First-principles data

r2SCAN+rVV10 gives KNa2Sb (Fm-3m) a vibrational free energy at 50 K of 20 meV per atom, a vibrational free energy at 100 K of 14 meV per atom, a vibrational free energy at 200 K of -12 meV per atom, a vibrational free energy at 298 K of -51 meV per atom, a vibrational free energy at 600 K of -212 meV per atom and a vibrational free energy at 1000 K of -486 meV per atom.
DFT (r2SCAN) predicts that tetragonal lead titanate has a vibrational free energy at 50 K of 57 meV per atom, a vibrational free energy at 100 K of 55 meV per atom, a vibrational free energy at 200 K of 42 meV per atom, a vibrational free energy at 298 K of 21 meV per atom, a vibrational free energy at 600 K of -81 meV per atom and a vibrational free energy at 1000 K of -273 meV per atom.
r2SCAN+rVV10 predicts that rhombohedral Sc2CF2 (#166) has a vibrational free energy at 50 K of 61 meV per atom, a vibrational free energy at 100 K of 61 meV per atom, a vibrational free energy at 200 K of 53 meV per atom, a vibrational free energy at 298 K of 38 meV per atom, a vibrational free energy at 600 K of -46 meV per atom and a vibrational free energy at 1000 K of -215 meV per atom.
r2SCAN+U predicts that rhombohedral CrCoLa2O6 (#148) has a vibrational free energy at 50 K of 62 meV per atom, a vibrational free energy at 100 K of 61 meV per atom, a vibrational free energy at 200 K of 51 meV per atom, a vibrational free energy at 298 K of 34 meV per atom, a vibrational free energy at 600 K of -55 meV per atom and a vibrational free energy at 1000 K of -229 meV per atom.
DFT (r2SCAN) gives apatite-type La3Ba2Si3O12F a vibrational free energy at 50 K of 70 meV per atom, a vibrational free energy at 100 K of 67 meV per atom, a vibrational free energy at 200 K of 56 meV per atom, a vibrational free energy at 298 K of 37 meV per atom, a vibrational free energy at 600 K of -55 meV per atom and a vibrational free energy at 1000 K of -233 meV per atom.
DFT (r2SCAN) predicts that tetragonal MoIn2O6 (#136) has a vibrational free energy at 50 K of 64 meV per atom, a vibrational free energy at 100 K of 63 meV per atom, a vibrational free energy at 200 K of 53 meV per atom, a vibrational free energy at 298 K of 36 meV per atom, a vibrational free energy at 600 K of -52 meV per atom and a vibrational free energy at 1000 K of -226 meV per atom.
DFT (r2SCAN) predicts that tetragonal IrSc2O6 (#136) has a vibrational free energy at 50 K of 69 meV per atom, a vibrational free energy at 100 K of 68 meV per atom, a vibrational free energy at 200 K of 61 meV per atom, a vibrational free energy at 298 K of 46 meV per atom, a vibrational free energy at 600 K of -34 meV per atom and a vibrational free energy at 1000 K of -196 meV per atom.
r2SCAN+rVV10 predicts that rhombohedral In4CdP4S (#160) has a vibrational free energy at 50 K of 36 meV per atom, a vibrational free energy at 100 K of 32 meV per atom, a vibrational free energy at 200 K of 12 meV per atom, a vibrational free energy at 298 K of -17 meV per atom, a vibrational free energy at 600 K of -149 meV per atom and a vibrational free energy at 1000 K of -383 meV per atom.
DFT (r2SCAN) predicts that monoclinic sodium strontium orthoborate (#14) has a vibrational free energy at 50 K of 81 meV per atom, a vibrational free energy at 100 K of 79 meV per atom, a vibrational free energy at 200 K of 69 meV per atom, a vibrational free energy at 298 K of 51 meV per atom, a vibrational free energy at 600 K of -36 meV per atom and a vibrational free energy at 1000 K of -205 meV per atom.
DFT (r2SCAN) predicts that trigonal actinium oxide (#164) has a vibrational free energy at 50 K of 42 meV per atom, a vibrational free energy at 100 K of 39 meV per atom, a vibrational free energy at 200 K of 23 meV per atom, a vibrational free energy at 298 K of -3 meV per atom, a vibrational free energy at 600 K of -123 meV per atom and a vibrational free energy at 1000 K of -339 meV per atom.
r2SCAN+rVV10 predicts that rhombohedral Cr3GaZn2Te8 (#166) has a vibrational free energy at 50 K of 25 meV per atom, a vibrational free energy at 100 K of 20 meV per atom, a vibrational free energy at 200 K of -4 meV per atom, a vibrational free energy at 298 K of -38 meV per atom, a vibrational free energy at 600 K of -188 meV per atom and a vibrational free energy at 1000 K of -447 meV per atom.
DFT (r2SCAN) gives tetragonal Sr3Ge2O7 (#139) a vibrational free energy at 50 K of 60 meV per atom, a vibrational free energy at 100 K of 58 meV per atom, a vibrational free energy at 200 K of 49 meV per atom, a vibrational free energy at 298 K of 32 meV per atom, a vibrational free energy at 600 K of -59 meV per atom and a vibrational free energy at 1000 K of -235 meV per atom.